| Formula | Symmetry | Method | Result |
|---|---|---|---|
| NiSbS | P213 | MACE-MPA-0 (machine-learned potential) | cell volume V 211.6 Å³; number of formula units Z 4 |
| Y₂Sb | No. 129 | DFT-PBEsol | cell volume V (Z = 2) 163.2 Å³; volume per atom 27.19 Å³ |
| Ti₂CrSi₆ | No. 21 | DFT-PBE | cell volume V 241.3 Å³; number of atoms in the cell 18 |
| BaGa₂B₂Se₇ | No. 155 | DFT-PBEsol | cell volume V (hexagonal axes) 1154 Å³; number of formula units Z 3 |